{"compound": "B2 MgY", "space_group": "Pm-3m", "method": "MACE-MPA-0 (machine-learned potential)", "cell volume V [Å³]": 55.18, "number of atoms in the cell": 2}
{"compound": "WMoSi2C4", "space_group": "P3m1", "method": "DFT (LDA)", "cell volume V [Å³]": 89.41, "number of formula units Z": 1}
{"compound": "Ag2TaNbTe5", "space_group": "P-1", "method": "r²SCAN+rVV10", "cell volume V (72 atoms) [Å³]": 1854}
{"compound": "Mn3Zn", "space_group": "Cmcm", "method": "DFT-r2SCAN", "cell volume V [Å³]": 231.7, "number of atoms in the cell": 16}